Ni$_3$Ca$_2$As [R$\bar{3}$m, No. 166]
functional: PBEsol+DMFT
electronic heat capacity coefficient γ: 9.120 mJ/(mol K²)

AgPd$_3$Ge [P4/nmm, No. 129]
functional: PET-MAD, harmonic, at constant volume, on a structure that the potential relaxed and DFT didn't
harmonic heat capacity at 298 K by a learned potential: 119.5 J/(mol K)

NiPtPd4Au2 [I4/mmm]
functional: PBEsol+DMFT
electronic heat capacity coefficient γ: 21.336 mJ/(mol K²)

Zn$_4$Ag$_3$ [I4/mmm, No. 139]
functional: r²SCAN
energy above hull: 29 meV/atom
cohesive energy: 2.09 eV/atom
states at Fermi level: 0.24 per eV per atom
unenhanced Sommerfeld coefficient: 3.99 mJ/(mol K²)
density: 9.03 g/cm³

RhCr$_5$V$_6$ [Immm, No. 71]
functional: r²SCAN
energy above hull: 29 meV/atom
cohesive energy: 4.35 eV/atom
states at Fermi level: 0.60 per eV per atom
unenhanced Sommerfeld coefficient: 16.9 mJ/(mol K²)
density: 7.21 g/cm³

HfPtSi [P-62m]
functional: r²SCAN
lowest optical phonon at the zone centre (negative if imaginary): 57.71 cm⁻¹
mean linear thermal expansion coefficient at 300 K: 8.548 10⁻⁶/K
mean Grüneisen parameter at 300 K: 2.187
heat capacity at constant pressure at 300 K: 69.81 J/(mol K)
entropy at 298.15 K: 99.84 J/(mol K)

AlCoIrHf [F$\bar{4}$3m, No. 216]
functional: PBEsol+DMFT
electronic heat capacity coefficient γ: 20.096 mJ/(mol K²)

La3Ni7Ga2 [R-3m]
functional: r²SCAN
energy above hull: 43 meV/atom
cohesive energy: 4.56 eV/atom
states at Fermi level: 0.46 per eV per atom
unenhanced Sommerfeld coefficient: 13.0 mJ/(mol K²)
density: 8.39 g/cm³